Calculated properties

NiTeF2 (R-3m) was studied in r2SCAN+U+rVV10, where its net moment per formula unit equals 2.0 μB.
Cu2CrGaO4 (C2/m) was studied in hybrid DFT (HSE06), where its total spin moment equals 0.00 μB/formula unit.
Within vdW-DF-cx, RhCo (R-3m) is found to have a magnetic moment of 0.00 μB per formula unit.
Fe2PdAl3 (P4/mmm) was studied in DFT (r2SCAN), where its magnetic moment equals 0.00 μB per formula unit.
Within DFT (r2SCAN), Na4FeGaO5 (Cmcm) is found to have a magnetic moment of 0.00 μB/formula unit.
CrPt5P (P4/mmm) was studied in DFT-PBEsol, where its net moment equals 3.24 μB/formula unit.
TeOF2 (P2_1) was studied in r2SCAN+rVV10, where its total magnetic moment equals 0.00 μB/formula unit.
CaPd9As (P4mm) was studied in DFT (r2SCAN), where its total spin moment equals 0.00 μB/formula unit.
CoNi2Ge (P4/mmm) was studied in v2-sregTM (remark: other calculations of this phase find no net moment), where its total spin moment equals 1.15 μB/formula unit.
Within RPBE, BaSrRuSnO6 (I-4) (remark: another spin order may be lower) is found to have a net moment of 2.00 μB per formula unit.
Within DFT (r2SCAN), YRhCu4 (F-43m) is found to have a total magnetic moment of 0.00 μB/formula unit.
Within DFT-PBE, Y8MnGa3 (P6_3mc) (remark: another spin order may be lower) is found to have a net moment of 1.19 μB/formula unit.
Within r2SCAN+rVV10, GeAsP (Pmc21) is found to have a net magnetic moment per formula unit of 0.00 μB.
LaFeTe3 (Pm-3m) was studied in DFT-PBE (remark: another spin order may be lower), where its net moment equals 2.85 μB per formula unit.
VWC2 (R3m) was studied in DFT-PBE, where its net magnetic moment per formula unit equals 0.00 μB.
Mn3Si (Pm-3n) was studied in TM (remark: other calculations of this phase find no net moment), where its magnetic moment equals 2.12 μB per formula unit.
CuSnO3 (R-3) was studied in DFT (LDA) (remark: another spin order may be lower), where its net magnetic moment per formula unit equals 1.0 μB.
Within DFT (r2SCAN), Y2MgHf (P4/mmm) is found to have a magnetic moment of 0.00 μB per formula unit.
Ca2FeAgO6 (R-3) was studied in hybrid DFT (HSE06) (remark: another spin order may be lower), where its net magnetic moment equals 4.21 μB per formula unit.
V4MoMn (P4/mmm) was studied in DFT (r2SCAN), where its magnetic moment equals 0.00 μB/formula unit.
Within DFT (r2SCAN), K2Hg(TeO3)2 (P-1) is found to have a magnetic moment of 0.00 μB/formula unit.
Within r2SCAN+rVV10, CsVSSe2 (P-1) (remark: other calculations of this phase find no net moment) is found to have a total spin moment of 1.0 μB/formula unit.
hcp FeH was studied in DFT (r2SCAN), where its total magnetic moment equals 2.6 μB per formula unit.
W17O47 (P2/m) was studied in r2SCAN+U, where its magnetic moment equals 1.72 μB per formula unit.
Lu2HfSnS6 (Fdd2) was studied in r2SCAN+rVV10, where its magnetic moment equals 0.00 μB/formula unit.
Within r2SCAN+U, MgMnHF3 (Cc) is found to have a total spin moment per formula unit of 0.00 μB.
Ni4Au (Immm) was studied in hybrid DFT (HSE06) (remark: another spin order may be lower), where its total spin moment per formula unit equals 3.35 μB.
FeCoAl (P3m1) was studied in DFT (r2SCAN), where its total spin moment per formula unit equals 3.31 μB.
Within r2SCAN+rVV10, cubic perovskite CsPbF3 is found to have a total spin moment of 0.00 μB/formula unit.
antiperovskite Nd3PbN (Pm-3m) was studied in r2SCAN+rVV10 (remark: 4f moments left out), where its total magnetic moment equals 0.00 μB/formula unit.
Within DFT (r2SCAN), Ba3ZnS4 (Cmc2_1) is found to have a magnetic moment per formula unit of 0.00 μB.
NaAgAl2(CO3)2(OH)4 (C2/m) was studied in DFT (r2SCAN), where its total magnetic moment per formula unit equals 0.00 μB.